First-principles data

Within r2SCAN, IrLiO6Sr3 (C2/c, monoclinic) is found to have a bulk modulus of 106 GPa.
Within r2SCAN, the (110) surface of Sc2Rh5AlB2 (P4/mbm) (ending in half a plane of Al over ScRh2) is found to have a surface energy of 2.39 J/m2.
a film of titanium disilicide (111) (Fddd) on Ti6O(10-10), coincidence cell 2 was studied in r2SCAN+rVV10, where its work of separation equals 4.10 J/m², its shortest distance across equals 2.45 Å and its contact potential equals 1.35 eV.
Within r2SCAN, PbPd2Pt (P4/mmm, tetragonal) is found to have a states at Fermi level with spin-orbit coupling of 0.21 per eV per atom.